DFT results

CaMgAu5 [I-4m2, no. 119]
functional: PBEsol + spin-orbit coupling
resistivity at 300 K (a): 16 μΩ cm
resistivity at 300 K (c): 22 μΩ cm